Calculated properties

[derived from a calculation of effective masses (r2SCAN on HSE06's structure, without spin-orbit coupling)] Tl2TiF6 (P-3m1): average effective mass m* of the heavier carrier relative to that of the lighter carrier, calculated with r²SCAN = 9.61